Calculated properties

compound	space group	functional	superconducting temperature by anisotropic Eliashberg theory in r2SCAN [K]	expt.
inverse perovskite Sc₃AlN	-	anisotropic Eliashberg theory in r2SCAN	0.0	-
LuGa₃	Pm3̄m	anisotropic Eliashberg theory in r2SCAN	2.3	superconducting temperature = 2.3 K
Tl2CoPt3Se6	P-3m1	anisotropic Eliashberg theory in r2SCAN	0.0	-
rock-salt HfN	Fm3̄m	anisotropic Eliashberg theory in r2SCAN	13.8	superconducting temperature = 6.2 K